Calculated properties

We ran r2SCAN+rVV10 on PbK₂O₂ (P-1, triclinic) and found that its magnetization M is 0.0 μB per atom.
When AuU₂Sb₄ (P-4m2, tetragonal) is calculated with r2SCAN+rVV10, the magnetization M is 0.0 μB per atom.
We ran r2SCAN+U on MoBeF₅ (C2/c, monoclinic) and found that its magnetization M is 0.0 μB per atom.
We ran r2SCAN meta-GGA on ZnSc₃N (Cmcm, orthorhombic) and found that its magnetization M is 0.2 μB per atom.
We ran AM05+SOC on CuNi₄Pt₃ (I4/mmm, tetragonal) (at 5 GPa) and found that its magnetization M is 0.3 μB per atom.
We ran r2SCAN meta-GGA on ZnCu₂K₃F₉ (P-3m1, trigonal) and found that its magnetization M is 0.1 μB per atom.
We ran r2SCAN+U on CaCr(PO4)2 (C2/m) and found that its magnetization M is 0.2 μB per atom.
When Mn₃SrGe₂ (P6₃/mmc, hexagonal) is calculated with r2SCAN meta-GGA, the magnetization M is 0.6 μB per atom.
We ran r2SCAN+U on CrAlLa₂O₆ (C2/m, monoclinic) and found that its magnetization M is 0.0 μB per atom.
When GaCoZr₃ (C2/m, monoclinic) is calculated with r2SCAN meta-GGA, the magnetization M is 0.0 μB per atom.
When Rb3NpV2Se6 (C2/m) is calculated with r2SCAN+rVV10, the magnetization M is 0.7 μB per atom.
When AcPuO5 (Immm) is calculated with r2SCAN+U, the magnetization M is 0.0 μB per atom.
When TcFr₂Br₆ (Fm-3m, cubic) is calculated with r2SCAN+rVV10, the magnetization M is 0.0 μB per atom.
When Sn₈ZnLa₁₆Ca₇O₄₈ (P-1, triclinic) is calculated with HSE06 hybrid DFT, the magnetization M is 0.0 μB per atom.
We ran r2SCAN meta-GGA on CoCu2 (Cmcm) and found that its magnetization M is 0.0 μB per atom.
We ran DFT-LDA on Li3Sr3Ni4N4 (Immm) and found that its magnetization M is 0.0 μB per atom.
We ran r2SCAN meta-GGA on Mg3PdAl4(HPO4)4(PO4)4·8H2O (P1) (remark: the magnetic order is undecided) and found that its magnetization M is 0.0 μB per atom.
When CoZrF6 (R-3) is calculated with HISS, the magnetization M is 0.4 μB per atom.
We ran optB86b-vdW on Al₃Li₂NiY₃ (P-62m, hexagonal) and found that its magnetization M is 0.0 μB per atom.
We ran BEEF-vdW on ilmenite FeTiO3 (R-3) and found that its magnetization M is 0.8 μB per atom.
When NaLiCuF4 (Imma) is calculated with r2SCAN+U, the magnetization M is 0.0 μB per atom.
When Zr5Co4 (C2/m) is calculated with r2SCAN meta-GGA, the magnetization M is 0.0 μB per atom.
We ran r2SCAN meta-GGA on Na4Al3HSi3O14 (Cc) and found that its magnetization M is 0.0 μB per atom.
We ran r2SCAN+rVV10 on SiNF (Pmn2₁, orthorhombic) and found that its magnetization M is 0.0 μB per atom.
We ran r2SCAN meta-GGA on CrCo5 (C2/m) and found that its magnetization M is 0.9 μB per atom.
When Nb₃S₄ (C2/m, monoclinic) is calculated with r2SCAN meta-GGA, the magnetization M is 0.0 μB per atom.
We ran HSE06 hybrid DFT on a thin (001)-oriented layer of SnGaMn (about 12 Å thick, with Ge for the outermost Sn) and found that its magnetization M is 1.3 μB per atom.
When Bi₃Ni₂ (R-3c, rhombohedral) is calculated with r2SCAN meta-GGA, the magnetization M is 0.0 μB per atom.
We ran DFT-LDA on Cr₂V₃C₂N₃ (R3m, rhombohedral) and found that its magnetization M is 0.4 μB per atom.
We ran r2SCAN meta-GGA on V2ReC (Cmcm) and found that its magnetization M is 0.0 μB per atom.
We ran r2SCAN meta-GGA on NiPd₆Co₂ (Fmmm, orthorhombic) and found that its magnetization M is 0.8 μB per atom.
When UB12 (Fm-3m) is calculated with r2SCAN+rVV10, the magnetization M is 0.0 μB per atom.